Calculated properties

With PET-OMAD-S (machine-learned potential), we obtain for thallium bismuth diselenide (TlBiSe2) (C2/m, No. 12) an orientation-averaged linear thermal expansion coefficient αL(300 K) of 21.13 ppm/°C, a Gruneisen gamma at 300 K of 1.717, a heat capacity at constant pressure (300 K) of 101.44 J/(mol K) and an entropy (298.15 K) of 206.60 J/(mol K).
With PBEsol, we obtain for barium hydride iodide (BaHI) (P4/nmm, No. 129) an entropy (298.15 K) of 105.96 J/(mol K).